Computed values

crystal & space group & system & method & remark & result & experiment \\
\hline
CaRh$_2$SiP & I4mm, #107 & - & r²SCAN & - & avg. Bader vol. (Ca) 12.4 Å3; avg. Bader vol. (Rh) 18.2 Å3; avg. Bader vol. (Si) 13.4 Å3; avg. Bader vol. (P) 18.1 Å3 & - \\
YPd$_2$AgGa$_2$ & P-3m1, #164 & - & r2SCAN+SOC & - & formation energy per atom -0.67 eV per atom & - \\
Ag$_2$HgSnTeSe$_3$ & Cm, #8 & - & HSE & - & calculated E$_g$^dir 0.28 eV; calculated fundamental gap including spin–orbit effects 0.22 eV; calculated spin-orbit-corrected direct band-gap energy 0.22 eV & - \\
SrIrIn$_2$ & Cmcm, #63 & - & r²SCAN & - & percent a-axis strain at 1% volumetric strain 0.17; axial strain ε$_b$ (%) at a volume strain of 1% 0.62; percent c-axis strain at 1% volumetric strain 0.21 & - \\
ScAgTe$_2$ & P-3m1, #164 & - & r²SCAN & - & isotropic shear modulus μ (Hill approximation) 20.44 GPa; E$_{VRH}$ 54.69 GPa; elastic stiffness c11 89.25 GPa; elastic stiffness c12 40.41 GPa; elastic stiffness c13 40.60 GPa & - \\
GaAl$_2$PSb$_2$ (010) & Cm, #8 & d$_{slab}$ = 6.3 Å & HSE & - & calculated E$_g$ 0.69 eV & - \\
Cu$_2$MoO$_4$ & Fd-3m, #227 & - & r2SCAN with spin–orbit coupling & The undoped crystal's own electrons and holes change the coefficient by 10 μV/K or more up to 10¹⁸ per cm³ at 600 K and up to 10²⁰ at 900 K, and the second set's often at heavier doping and lower temperature too. Those values, of which some even have their sign reversed, hang on the gap, and on giving electrons and holes the same relaxation time. r2SCAN usually makes a gap too narrow. HSE06 gives these bands a gap of 1.94 eV & undoped Seebeck coefficient α at 600 K (scattering rate ∝ DOS) -643 μV K⁻¹; undoped Seebeck coefficient α at 900 K (scattering rate ∝ DOS) -467 μV K⁻¹ & - \\
ScMg$_3$Al$_5$C$_6$ & P31m, #157 & - & r2SCANh & - & calculated E$_g$^dir 2.81 eV; density 3.03 g/cm3; formation energy with respect to competing phases 134 meV/atom & - \\
ordered Sn$_{0.5}$Ge$_{0.2}$Si$_{0.3}$ & Imm2, #44 & biaxially strained by -0.8% in the (100) plane & MACE-MPA-0 (machine-learned potential) & - & mean atomic volume 27.7 Å^3/atom & - \\
Na$_2$YOsO$_6$ & P2$_1$/c, #14 & - & r²SCAN & - & mean atomic volume 12.5 Å^3/atom & - \\
PbEu$_2$S$_3$ & P-3m1, #164 & - & r2SCAN+rVV10 & - & Fermi-level density of states 0.10 per eV per atom & - \\
HfV$_6$Ga$_6$ & Immm, #71 & Va$_\text{V}$ (q = 0) (site 1 of 2), supercell of 26 atoms & r²SCAN & - & near-Fermi-level density of states (DOS, window half-width ≈ 0.4 eV) 0.805 states/eV per atom & - \\
PdAu$_8$Zn$_2$ & C2/m, #12 & - & r²SCAN & - & formation energy per atom -0.13 eV per atom & - \\
Hg2BeTe3 & Cmc21 & Li on Be's site & HSE & - & (1−/0) thermodynamic transition level above the valence band edge 0.02 eV; (1−/0) thermodynamic transition level below the conduction band edge 1.20 eV & - \\
Sc$_8$CoAl$_2$ & Immm, #71 & - & r²SCAN & - & resistivity–mean free path product along the worst axis 37.0 ×10⁻¹⁶ Ω m²; transport spin polarization 13 % & - \\
Sr4Cu2O7 & P21/c & Cu on Sr's site, site 4e at 0.29 0.22 0.21, in equilibrium with the phases into which the crystal would decompose & r2SCAN with HSE06 band edges & - & defect formation enthalpy with the Fermi energy at midgap 1.83 eV & - \\
BaSrNiRh & R3m & - & r2SCAN+rVV10 & - & plasma frequency ω$_p$ 2.32 eV; v$_F$,rms 3.41 ×10⁵ m/s; electrical resistivity times electron MFP 37.1 ×10⁻¹⁶ Ω m²; minimum unscreened plasma frequency 1.63 eV; largest principal plasma frequency 2.60 eV; product of bulk resistivity and mean free path (ρ$_{0λ}$) along the optimal axis 28.7 ×10⁻¹⁶ Ω m² & - \\
antiperovskite Ca$_3$PN & Pnma, #62 & evaluated at temperature T = 300 K & r²SCAN & - & median mean free path (MFP) of heat-conducting phonons 15 nm; median velocity of the phonons responsible for heat conduction 3.3 km/s; τ$_{median}$ of heat-conducting phonons 5.1 ps & - \\
Ba$_2$CeNpS$_6$ & P2$_1$/c, #14 & - & r2SCAN+rVV10 & - & occupation n_5p per Ba atom 6.0; occupied Ba 5p band center relative to the valence band maximum -12.31 eV; occupation n_5d per Ce atom 2.2; occupation n_4f per Ce atom 1.0; occupied Ce 4f band center relative to the valence band maximum -1.27 eV; occupation n_6d per Np atom 2.4 & - \\
C$_{15}$H$_{14}$N$_2$O$_6$ & P-1, #2 & - & r2SCAN+rVV10 & - & energy above the hull (EAH) 288 meV/atom; E$_{coh}$ 5.01 eV per atom; density 1.64 g/cm3 & - \\
Nb$_2$PtSe$_2$S$_4$ & C2/m, #12 & evaluated at temperature T = 300 K & r2SCAN+rVV10 & metallic, and in good metals electrons carry most of the heat; the lattice part leaves out scattering by electrons, so may be too high & lattice thermal conductivity κ$_L$ in the a direction 2.8 W/(m K); LTC along the b-axis 27 W/(m K); κ$_L$,c 11 W/(m K) & - \\
K$_2$FeF$_5$ & C2/m, #12 & - & r2SCAN+U and HSE06 & - & low-frequency dielectric constant 7.2 & - \\
Cs$_2$Rb$_2$AuBr$_3$ & Cmmm, #65 & - & r²SCAN & - & average distance d$_{avg}$ from Rb to the 6 nearest atoms 3.568 angstrom & - \\
Cs$_2$WO$_2$S$_2$ & C2/c, #15 & biaxially strained by -0.75% in the (001) plane & r²SCAN & - & E$_{strain}$ 0.325 meV/atom; average in-plane stress (tensile positive) -0.239 GPa & - \\
ScTi$_2$N$_2$ & Immm, #71 & - & r²SCAN & - & bulk modulus 181 GPa & - \\
CsAmCl$_3$ & P4/mbm, #127 & - & r2SCAN+rVV10 shifted to the HSE06 gap & - & static refractive index n(0) 1.82; clamped-ion dielectric permittivity ε(∞) 3.31; RI at 589 nm 1.97; Δn (long-wavelength limit) 0.015; optical birefringence at 589 nm 0.051; direct optical absorption onset E$_{onset}$ at 1 μm⁻¹ 2.28 eV & - \\
TiRu$_2$P$_3$ & P2$_1$2$_1$2$_1$, #19 & - & r2SCAN+rVV10 & - & formation energy per atom -0.81 eV per atom & - \\
Cr$_3$Te$_2$S$_2$ & C2/m, #12 & - & r²SCAN & - & m(Te) -0.17 μB; m(S) -0.11 μB & - \\
PuS & P6$_3$/mmc, #194 & initial structure: wurtzite & GGA-PBEsol & - & formation energy per atom -1.61 eV per atom & PuS (Fm-3m): formation enthalpy -105 kcal/mol, or -2.2766 eV/atom (298 K) \\
Zr2InN & R-3m & (10-11) surface, ending in In over Zr & r²SCAN & - & work function Φ 3.89 eV & - \\
Ca$_5$In$_2$N$_4$ & Cmce, #64 & - & r²SCAN & - & C44 50.7 GPa; C55 57.5 GPa; C66 40.3 GPa & - \\
Rh$_4$Pt$_5$Zn & P4/mmm, #123 & - & r²SCAN & - & avg. Bader vol. (Rh) 13.6 Å3; avg. Bader vol. (Pt) 16.1 Å3; avg. Bader vol. (Zn) 10.1 Å3 & - \\